Calculated properties

SevenNet-l3i5 (machine-learned potential) run on CdSnZn2Te4 (Ama2) finished: incompressibility = 31 GPa
DFT (r2SCAN) run on ordered ZnSe0.875S0.125 (No. 216) finished: incompressibility = 66 GPa
r²SCAN+rVV10 run on MgRhSn4 (I4/mcm) finished: incompressibility = 74 GPa
DFT (r2SCAN) run on Pd5YGe2 (No. 71) finished: incompressibility = 144 GPa
DFT (r2SCAN) run on Au2CuPtBa6 (No. 146) finished: incompressibility = 21 GPa
DFT (r2SCAN) run on Ir3La3Si2 (No. 62) finished: incompressibility = 88 GPa
r²SCAN+rVV10 run on GaS (R-3m) finished: incompressibility = 36 GPa; vs experiment: GaS (P63/mmc): bulk modulus = 37 GPa
DFT (r2SCAN) run on Cr5Ga (Cmmm) finished: incompressibility = 111 GPa
DFT (r2SCAN) run on Pd9MnCr2 (No. 123) finished: incompressibility = 168 GPa
EAM (force field) run on PtCoFe (No. 62) finished: incompressibility = 212 GPa
DFT (r2SCAN) run on In3Pd4Mg (No. 139) finished: incompressibility = 127 GPa
DFT (PBEsol) run on TaPb2AlO6 (No. 225) finished: incompressibility = 188 GPa
DFT (r2SCAN) run on Au7Mn (No. 139) finished: incompressibility = 147 GPa
PET-OMat-S (machine-learned potential) run on NaKCsP (No. 164) (remark: doubtful: it relaxed to a cell whose proportions differ from the given one's by over 8%) finished: incompressibility = 7 GPa
MACE-MPA-0 (machine-learned potential) run on Sc4NbV3Si4 (I-42m) (remark: doubtful: the cell is unstable against strain in DFT) finished: incompressibility = 104 GPa
DFT (r2SCAN) run on Ga2Au3Rb (No. 62) finished: incompressibility = 67 GPa
DFT (r2SCAN) run on Hg31Ba7 (No. 187) finished: incompressibility = 33 GPa
DFT (r2SCAN) run on CoTm2Ge2 (No. 12) finished: incompressibility = 100 GPa
DFT (r2SCAN) run on LaMg12 (I4/mmm) finished: incompressibility = 40 GPa
hybrid DFT (HSE06) run on Sn2Sc2La2N (No. 139) finished: incompressibility = 78 GPa
DFT (PBEsol) run on Mg2Ge2P3Bi (No. 5) finished: incompressibility = 55 GPa
PET-OMat-S (machine-learned potential) run on Ti3Hf3Ge2Si (No. 189) finished: incompressibility = 136 GPa
DFT (r2SCAN) run on AlRhCe (No. 62) finished: incompressibility = 94 GPa
DFT (r2SCAN) run on Ga2SrS4 (No. 66) finished: incompressibility = 39 GPa